[r²SCAN] K3Ca2PtO6 in C2/m: Drude plasma energy ħΩ_p = 0.76 eV, Fermi velocity vF (rms) = 0.79 ×10⁵ m/s, ρ0 × λ = 71.6 ×10⁻¹⁶ Ω m², smallest principal plasma frequency = 0.58 eV, ωp,max = 0.91 eV, ρ0λ along the best axis = 50.4 ×10⁻¹⁶ Ω m²
[r²SCAN] Pt5Si3Sr in Cmcm: Drude plasma energy ħΩ_p = 3.30 eV, Fermi velocity vF (rms) = 4.66 ×10⁵ m/s, ρ0 × λ = 22.8 ×10⁻¹⁶ Ω m², smallest principal plasma frequency = 2.56 eV, ωp,max = 3.88 eV, ρ0λ along the best axis = 17.7 ×10⁻¹⁶ Ω m²
[r²SCAN] AlPb2S5Sn in Cmc21: Drude plasma energy ħΩ_p = 1.77 eV, Fermi velocity vF (rms) = 3.16 ×10⁵ m/s, ρ0 × λ = 53.9 ×10⁻¹⁶ Ω m², smallest principal plasma frequency = 1.56 eV, ωp,max = 2.12 eV, ρ0λ along the best axis = 39.6 ×10⁻¹⁶ Ω m²
[r²SCAN] CoPd4Pt4 in I4/mmm: Drude plasma energy ħΩ_p = 5.71 eV, Fermi velocity vF (rms) = 4.34 ×10⁵ m/s, ρ0 × λ = 7.99 ×10⁻¹⁶ Ω m², smallest principal plasma frequency = 5.58 eV, ωp,max = 5.78 eV, ρ0λ along the best axis = 7.94 ×10⁻¹⁶ Ω m²
[r²SCAN] Sc5Se4 in I4/m: Drude plasma energy ħΩ_p = 1.93 eV, Fermi velocity vF (rms) = 2.23 ×10⁵ m/s, ρ0 × λ = 33.2 ×10⁻¹⁶ Ω m², smallest principal plasma frequency = 1.66 eV, ωp,max = 2.39 eV, ρ0λ along the best axis = 20.1 ×10⁻¹⁶ Ω m²
[r²SCAN] Ag2Zn5 in C2/m: Drude plasma energy ħΩ_p = 8.12 eV, Fermi velocity vF (rms) = 13.9 ×10⁵ m/s, ρ0 × λ = 10.8 ×10⁻¹⁶ Ω m², smallest principal plasma frequency = 6.99 eV, ωp,max = 8.69 eV, ρ0λ along the best axis = 9.55 ×10⁻¹⁶ Ω m²
[r²SCAN] CaPtAl3 in Pnma: Drude plasma energy ħΩ_p = 3.62 eV, Fermi velocity vF (rms) = 5.80 ×10⁵ m/s, ρ0 × λ = 22.9 ×10⁻¹⁶ Ω m², smallest principal plasma frequency = 2.75 eV, ωp,max = 4.72 eV, ρ0λ along the best axis = 14.2 ×10⁻¹⁶ Ω m²
[r²SCAN] LaPdPtSb2 in P4/nmm: Drude plasma energy ħΩ_p = 3.70 eV, Fermi velocity vF (rms) = 6.67 ×10⁵ m/s, ρ0 × λ = 24.9 ×10⁻¹⁶ Ω m², smallest principal plasma frequency = 2.35 eV, ωp,max = 4.22 eV, ρ0λ along the best axis = 19.2 ×10⁻¹⁶ Ω m²
[r²SCAN] CrFe3Hf2 in R-3m: Drude plasma energy ħΩ_p = 2.42 eV, Fermi velocity vF (rms) = 2.05 ×10⁵ m/s, ρ0 × λ = 18.9 ×10⁻¹⁶ Ω m², smallest principal plasma frequency = 1.65 eV, ωp,max = 2.73 eV, ρ0λ along the best axis = 15.4 ×10⁻¹⁶ Ω m²
[r²SCAN] GaO4PdZn in C2/m: Drude plasma energy ħΩ_p = 0.24 eV, Fermi velocity vF (rms) = 1.01 ×10⁵ m/s, ρ0 × λ = 963 ×10⁻¹⁶ Ω m², smallest principal plasma frequency = 0.21 eV, ωp,max = 0.26 eV, ρ0λ along the best axis = 752 ×10⁻¹⁶ Ω m²
[r²SCAN] Ba2AgGa3 in Fmmm: Drude plasma energy ħΩ_p = 2.79 eV, Fermi velocity vF (rms) = 4.09 ×10⁵ m/s, ρ0 × λ = 28.7 ×10⁻¹⁶ Ω m², smallest principal plasma frequency = 1.52 eV, ωp,max = 3.33 eV, ρ0λ along the best axis = 21.7 ×10⁻¹⁶ Ω m²
[r²SCAN] As4Co6Hf in P-6m2: Drude plasma energy ħΩ_p = 1.56 eV, Fermi velocity vF (rms) = 1.85 ×10⁵ m/s, ρ0 × λ = 43.2 ×10⁻¹⁶ Ω m², smallest principal plasma frequency = 1.12 eV, ωp,max = 2.19 eV, ρ0λ along the best axis = 23.5 ×10⁻¹⁶ Ω m²
[r²SCAN] Au2Ti in I4/mmm: Drude plasma energy ħΩ_p = 2.14 eV, Fermi velocity vF (rms) = 2.67 ×10⁵ m/s, ρ0 × λ = 30.3 ×10⁻¹⁶ Ω m², smallest principal plasma frequency = 1.25 eV, ωp,max = 2.46 eV, ρ0λ along the best axis = 22.6 ×10⁻¹⁶ Ω m²
[r²SCAN] B2C2La in I4/mcm: Drude plasma energy ħΩ_p = 4.56 eV, Fermi velocity vF (rms) = 7.42 ×10⁵ m/s, ρ0 × λ = 18.5 ×10⁻¹⁶ Ω m², smallest principal plasma frequency = 3.86 eV, ωp,max = 4.87 eV, ρ0λ along the best axis = 16.7 ×10⁻¹⁶ Ω m²
[r²SCAN] Ag2Zn in C2/c: Drude plasma energy ħΩ_p = 8.07 eV, Fermi velocity vF (rms) = 12.8 ×10⁵ m/s, ρ0 × λ = 10.2 ×10⁻¹⁶ Ω m², smallest principal plasma frequency = 7.67 eV, ωp,max = 8.68 eV, ρ0λ along the best axis = 9.23 ×10⁻¹⁶ Ω m²
[r²SCAN+rVV10] La2Fe3 in P-3m1: Drude plasma energy ħΩ_p = 2.27 eV, Fermi velocity vF (rms) = 2.15 ×10⁵ m/s, ρ0 × λ = 23.6 ×10⁻¹⁶ Ω m², smallest principal plasma frequency = 1.28 eV, ωp,max = 2.62 eV, ρ0λ along the best axis = 18.0 ×10⁻¹⁶ Ω m²
[r²SCAN+rVV10] As3La8SiTe4 in R-3m: Drude plasma energy ħΩ_p = 3.45 eV, Fermi velocity vF (rms) = 6.04 ×10⁵ m/s, ρ0 × λ = 25.7 ×10⁻¹⁶ Ω m², smallest principal plasma frequency = 3.14 eV, ωp,max = 3.59 eV, ρ0λ along the best axis = 24.0 ×10⁻¹⁶ Ω m²
[r²SCAN] Cu5Y2Zn5 in Pmmm: Drude plasma energy ħΩ_p = 5.49 eV, Fermi velocity vF (rms) = 6.02 ×10⁵ m/s, ρ0 × λ = 10.6 ×10⁻¹⁶ Ω m², smallest principal plasma frequency = 5.02 eV, ωp,max = 6.25 eV, ρ0λ along the best axis = 8.47 ×10⁻¹⁶ Ω m²
[r²SCAN] In2Rh2Zn in Immm: Drude plasma energy ħΩ_p = 5.83 eV, Fermi velocity vF (rms) = 8.52 ×10⁵ m/s, ρ0 × λ = 12.8 ×10⁻¹⁶ Ω m², smallest principal plasma frequency = 4.20 eV, ωp,max = 6.70 eV, ρ0λ along the best axis = 10.3 ×10⁻¹⁶ Ω m²
[r²SCAN] Sr5Al9 in R-3m: Drude plasma energy ħΩ_p = 3.10 eV, Fermi velocity vF (rms) = 4.82 ×10⁵ m/s, ρ0 × λ = 26.3 ×10⁻¹⁶ Ω m², smallest principal plasma frequency = 1.42 eV, ωp,max = 3.66 eV, ρ0λ along the best axis = 19.3 ×10⁻¹⁶ Ω m²
[r²SCAN] AlLa2Li3Sn4 in P-4m2: Drude plasma energy ħΩ_p = 2.24 eV, Fermi velocity vF (rms) = 7.00 ×10⁵ m/s, ρ0 × λ = 77.9 ×10⁻¹⁶ Ω m², smallest principal plasma frequency = 1.02 eV, ωp,max = 2.65 eV, ρ0λ along the best axis = 58.2 ×10⁻¹⁶ Ω m²
[r²SCAN] CrPt2Zn in I4/mmm: Drude plasma energy ħΩ_p = 3.58 eV, Fermi velocity vF (rms) = 3.58 ×10⁵ m/s, ρ0 × λ = 18.2 ×10⁻¹⁶ Ω m², smallest principal plasma frequency = 2.93 eV, ωp,max = 3.86 eV, ρ0λ along the best axis = 16.1 ×10⁻¹⁶ Ω m²
[r²SCAN+rVV10] Ba2In2Bi5 in P4/mmm: Drude plasma energy ħΩ_p = 4.47 eV, Fermi velocity vF (rms) = 6.37 ×10⁵ m/s, ρ0 × λ = 17.8 ×10⁻¹⁶ Ω m², smallest principal plasma frequency = 3.30 eV, ωp,max = 4.96 eV, ρ0λ along the best axis = 15.5 ×10⁻¹⁶ Ω m²
[r²SCAN+rVV10] MnSTe in P3m1: Drude plasma energy ħΩ_p = 3.35 eV, Fermi velocity vF (rms) = 5.09 ×10⁵ m/s, ρ0 × λ = 24.0 ×10⁻¹⁶ Ω m², smallest principal plasma frequency = 2.87 eV, ωp,max = 3.57 eV, ρ0λ along the best axis = 22.1 ×10⁻¹⁶ Ω m²
[r²SCAN] Ac2CeCuS5 in Cmc21: Drude plasma energy ħΩ_p = 0.67 eV, Fermi velocity vF (rms) = 1.44 ×10⁵ m/s, ρ0 × λ = 339 ×10⁻¹⁶ Ω m², smallest principal plasma frequency = 0.51 eV, ωp,max = 0.74 eV, ρ0λ along the best axis = 248 ×10⁻¹⁶ Ω m²
[r²SCAN] Au5Ca6Ge in Cmmm: Drude plasma energy ħΩ_p = 4.33 eV, Fermi velocity vF (rms) = 6.01 ×10⁵ m/s, ρ0 × λ = 17.0 ×10⁻¹⁶ Ω m², smallest principal plasma frequency = 4.22 eV, ωp,max = 4.53 eV, ρ0λ along the best axis = 15.9 ×10⁻¹⁶ Ω m²
[r²SCAN] filled skutterudite As12BaRu4: Drude plasma energy ħΩ_p = 1.55 eV, Fermi velocity vF (rms) = 3.04 ×10⁵ m/s, ρ0 × λ = 66.5 ×10⁻¹⁶ Ω m²
[r²SCAN] VOs in Pm-3m: Drude plasma energy ħΩ_p = 6.71 eV, Fermi velocity vF (rms) = 5.57 ×10⁵ m/s, ρ0 × λ = 6.37 ×10⁻¹⁶ Ω m², spin polarisation of the current = 62 %
[r²SCAN] La2Pd2In in P4/mbm: Drude plasma energy ħΩ_p = 3.40 eV, Fermi velocity vF (rms) = 4.04 ×10⁵ m/s, ρ0 × λ = 18.7 ×10⁻¹⁶ Ω m², smallest principal plasma frequency = 3.24 eV, ωp,max = 3.69 eV, ρ0λ along the best axis = 17.5 ×10⁻¹⁶ Ω m²
[r²SCAN] TiNi6Al6 in Immm: Drude plasma energy ħΩ_p = 2.98 eV, Fermi velocity vF (rms) = 2.89 ×10⁵ m/s, ρ0 × λ = 18.7 ×10⁻¹⁶ Ω m², smallest principal plasma frequency = 2.35 eV, ωp,max = 3.89 eV, ρ0λ along the best axis = 12.5 ×10⁻¹⁶ Ω m²
[r²SCAN] Sr3Cu2IrO9 in P-3m1: Drude plasma energy ħΩ_p = 0.67 eV, Fermi velocity vF (rms) = 1.21 ×10⁵ m/s, ρ0 × λ = 168 ×10⁻¹⁶ Ω m², smallest principal plasma frequency = 0.21 eV, ωp,max = 0.81 eV, ρ0λ along the best axis = 119 ×10⁻¹⁶ Ω m²
[r²SCAN] NiSi2Zr in Cmcm: Drude plasma energy ħΩ_p = 3.23 eV, Fermi velocity vF (rms) = 5.40 ×10⁵ m/s, ρ0 × λ = 27.0 ×10⁻¹⁶ Ω m², smallest principal plasma frequency = 2.17 eV, ωp,max = 3.65 eV, ρ0λ along the best axis = 21.1 ×10⁻¹⁶ Ω m²